[r²SCAN] Hf5Ge3 [I4/mcm]: total magnetic moment = 0.00 μB per formula unit
[r²SCAN] Bi2Au2U [P-3m1] (remark: the magnetic order is undecided): total magnetic moment per formula unit = 3.07 μB
[r²SCAN] MnLi2S2 [I2_12_12_1]: net magnetic moment = 0.00 μB per formula unit
[r²SCAN] Mo4InK5O16 [C2/c]: total magnetic moment per formula unit = 0.00 μB
[r²SCAN] Al2La2Si [Cmcm]: total magnetic moment = 0.55 μB/formula unit
[r²SCAN] In2Y3Ca [Pmma]: net moment = 0.00 μB/formula unit
[r2SCAN+D4] C3H4O2Se [P2_1]: total spin moment = 0.00 μB/formula unit
[r²SCAN] CoLaO2F [Pnma]: magnetic moment = 0.00 μB per formula unit
[r²SCAN] Sn2CuPtLa [P2_1/m]: magnetic moment = 0.00 μB per formula unit
[r²SCAN] ZrLuO3F [Pc]: magnetic moment = 0.00 μB/formula unit
[r2SCAN+rVV10] SiAs2S5 [R-3m]: total spin moment per formula unit = 0.00 μB
[r²SCAN] Cu3PS4 [I-42m]: total spin moment = 0.00 μB/formula unit
[r2SCAN+D4] Bi3Rh [Pnma]: magnetic moment = 0.00 μB/formula unit
[HSE06] Al2MgSiN4 [I-42m]: net magnetisation per formula unit = 0.00 Bohr magnetons
[r²SCAN] Zr3Mg2F15 [P2/m] (remark: the magnetic order is undecided): net magnetisation = 0.09 μB per formula unit
[GGA-PBEsol] Co5Ni2RhRu2 [R-3m] (remark: another spin order may be lower): net magnetisation per formula unit = 9.48 Bohr magnetons